r2SCAN+rVV10 predicts that amorphous silicon hafnium lead oxide (Si$_{0.57}$Hf$_{0.29}$Pb$_{0.14}$O$_{1.86}$) (remark: a learned potential made the glass) has a mean Born charge (Hf) of 4.53 e, a mean Born charge (O) of -1.95 e, a mean Born charge (Pb) of 2.86 e and a mean Born charge (Si) of 3.39 e.

r2SCAN+rVV10 gives amorphous Sn61Ga32Zn7 oxide (remark: a learned potential made the glass) a mean Born charge (Ga) of 3.10 e, a mean Born charge (O) of -2.06 e, a mean Born charge (Sn) of 4.10 e and a mean Born charge (Zn) of 2.25 e.

r2SCAN+rVV10 gives a-ZTO (Sn:Zn = 59:41) (remark: a learned potential made the glass) a mean Born charge (O) of -2.07 e, a mean Born charge (Sn) of 4.03 e and a mean Born charge (Zn) of 2.23 e.

r2SCAN+rVV10 predicts that a-Pb$_{9.8}$O$_{62.9}$Bi$_{2.8}$Si$_{24.5}$ (remark: a learned potential made the glass) has a mean Born charge (Bi) of 3.54 e, a mean Born charge (O) of -1.88 e, a mean Born charge (Pb) of 2.71 e and a mean Born charge (Si) of 3.34 e.

r2SCAN+rVV10 predicts that amorphous hafnium aluminum silicon oxide (Hf$_{0.39}$Al$_{0.34}$Si$_{0.27}$O$_{1.83}$) (remark: a learned potential made the glass) has a mean Born charge (Al) of 2.92 e, a mean Born charge (Hf) of 4.63 e, a mean Born charge (O) of -2.03 e and a mean Born charge (Si) of 3.41 e.

r2SCAN+rVV10 gives a-AlSiON (20.9 at.% Al, 16.4 at.% Si, 59.5 at.% O and 3.1 at.% N) (remark: a learned potential made the glass) a mean Born charge (Al) of 2.76 e, a mean Born charge (N) of -2.01 e, a mean Born charge (O) of -1.74 e and a mean Born charge (Si) of 3.18 e.

r2SCAN+rVV10 gives amorphous silicon barium aluminum phosphorus oxide (Si$_{0.68}$Ba$_{0.16}$Al$_{0.1}$P$_{0.06}$O$_{1.82}$) (remark: a learned potential made the glass) a mean Born charge (Al) of 2.70 e, a mean Born charge (Ba) of 2.60 e, a mean Born charge (O) of -1.69 e, a mean Born charge (P) of 3.46 e and a mean Born charge (Si) of 3.20 e.

r2SCAN+rVV10 predicts that a-Si-Na-Ca-O (cation ratio Si:Na:Ca = 82:12:6) (remark: a learned potential made the glass) has a mean Born charge (Ca) of 2.28 e, a mean Born charge (Na) of 1.09 e, a mean Born charge (O) of -1.62 e and a mean Born charge (Si) of 3.16 e.